First-principles data

Task: estimate the LDA (VWN) result for a sheet of BiSbTe2Se (R3m) (2 layers) (remark: doubtful: it includes the strain energy of another functional's geometry).
Answer: cleavage energy 0.36 J/m2

Task: estimate the vdW-DF2 result for a freestanding sheet of rhombohedral MoS2 (1L nanosheet).
Answer: cleavage energy 0.33 J/m2

Q: What does PBE+D3(BJ) give for a freestanding sheet of NbMo2S3Se3 (Cm) (1L nanosheet)?
A: The cleavage energy is 0.61 J/m2.

Q: What does optB88-vdW give for a sheet of 1T-TiSe2 (P-3m1) (2 layers)?
A: The cleavage energy is 0.42 J/m2.

Task: estimate the PBE+D3(BJ) result for a freestanding sheet of InGa3Se4 (Cm) (2 monolayers).
Answer: cleavage energy 0.30 J/m2

Q: What does PET-OMAD-S+D3(BJ) (machine-learned potential) give for a sheet of Ge2AsP (Cm) (1 layer)?
A: The cleavage energy is 0.71 J/m2.

Task: estimate the PBE+D3(BJ) result for a freestanding sheet of MoSeS (C2/m) (1L nanosheet).
Answer: cleavage energy 0.53 J/m2

Q: What does rVV10 give for a freestanding sheet of MoTe4Br (P-1) (2 monolayers)?
A: The cleavage energy is 0.40 J/m2.

Q: What does r²SCAN+D3(BJ) give for a freestanding sheet of TaSn3Se8 (C2/m) (1L nanosheet) (remark: doubtful: the cells may differ in a second way, such as a distortion that only some of them made, so their differences needn't come from the stated change)?
A: The cleavage energy is 0.30 J/m2.

Q: What does PBE+D3(BJ) give for a freestanding sheet of tetradymite-type Sb2SeTe2 (3 monolayers)?
A: The cleavage energy is 0.46 J/m2.

Q: What does optB88-vdW give for a sheet of HfNBr (Pmmn) (1 layer)?
A: The cleavage energy is 0.33 J/m2.

Task: estimate the PBE+D3(BJ) result for a freestanding sheet of 2H-WSSe (4 monolayers).
Answer: cleavage energy 0.68 J/m2

Q: What does r²SCAN+D3(BJ) give for a freestanding sheet of P-Cu2WS4 (1L nanosheet)?
A: The cleavage energy is 0.33 J/m2.

Q: What does SevenNet-0+D3(BJ) (machine-learned potential) give for a freestanding sheet of 4H-SnS2 (2 monolayers)?
A: The cleavage energy is 0.29 J/m2.

Task: estimate the PET-OMAD-S+D3(BJ) (machine-learned potential) result for a freestanding sheet of SnGeSe4 (C2/m) (2 monolayers).
Answer: cleavage energy 0.65 J/m2

Task: estimate the PET-MAD-S 1.6+D3(BJ) (machine-learned potential) result for a freestanding sheet of LaScTe3 (P3m1) (1L nanosheet).
Answer: cleavage energy 0.26 J/m2

Q: What does r²SCAN+rVV10 give for a sheet of BN (P-6m2) (2 layers)?
A: The cleavage energy is 0.40 J/m2.

Q: What does LDA give for a freestanding sheet of SnCuO2 (P4mm) (1L nanosheet)?
A: The cleavage energy is 0.40 J/m2.

Q: What does PBE+D3(BJ) give for a freestanding sheet of α-SnO (4 monolayers)?
A: The cleavage energy is 0.57 J/m2.

Task: estimate the PBE+D3(BJ) result for a freestanding sheet of CdSbSe3 (C2/m) (2 monolayers) (remark: doubtful: the cells may differ in a second way, such as a distortion that only some of them made, so their differences needn't come from the stated change).
Answer: cleavage energy 0.28 J/m2

Task: estimate the PBE+D3 result for a freestanding sheet of β-GaS (P6_3/mmc) (3 monolayers).
Answer: cleavage energy 0.26 J/m2

Q: What does PET-OMat-S+D3(BJ) (machine-learned potential) give for a freestanding sheet of Sn2S3Se (Pm) (2 monolayers)?
A: The cleavage energy is 0.33 J/m2.

Task: estimate the PBEsol+D3 result for a sheet of SbGaSe2Te (R3m) (2 layers) (remark: doubtful: it includes the strain energy of another functional's geometry).
Answer: cleavage energy 0.53 J/m2

Task: estimate the rev-vdW-DF2 result for a freestanding sheet of Si3H (P-3m1) (2 monolayers).
Answer: cleavage energy 0.22 J/m2

Q: What does LDA give for a freestanding sheet of beta-GaSe (P6_3/mmc) (4 monolayers)?
A: The cleavage energy is 0.14 J/m2.

Q: What does rev-vdW-DF2 give for a freestanding sheet of MgCl2 (Pmma) (3 monolayers)?
A: The cleavage energy is 0.21 J/m2.

Q: What does PET-OMAD-S+D3(BJ) (machine-learned potential) give for a freestanding sheet of WMoO4 (Cm) (1L nanosheet)?
A: The cleavage energy is 0.55 J/m2.

Task: estimate the PBE+D3(BJ) result for a freestanding sheet of InSbTe3 (R3m) (2 monolayers).
Answer: cleavage energy 0.48 J/m2

Task: estimate the LDA result for a freestanding sheet of graphite (C) (P6_3/mmc) (1L nanosheet).
Answer: cleavage energy 0.15 J/m2

Task: estimate the PET-OMAD-S+D3(BJ) (machine-learned potential) result for a freestanding sheet of BiSbTe3 (C2/m) (2 monolayers).
Answer: cleavage energy 0.77 J/m2

Q: What does rVV10 give for a freestanding sheet of YBr (P-3m1) (1L nanosheet)?
A: The cleavage energy is 0.29 J/m2.

Task: estimate the r²SCAN+rVV10 result for a freestanding sheet of FeTaSe4 (Cm) (2 monolayers) (remark: doubtful).
Answer: cleavage energy 0.36 J/m2